DFT results

formula & symmetry & functional & superconducting critical temperature T$_c$ at μ* = 0.10 [K] & superconducting critical temperature T$_c$ at μ* = 0.16 [K] \\
\hline
half-Heusler MgAuSn & F-43m & r2SCAN meta-GGA & 0.00 & 0.00 \\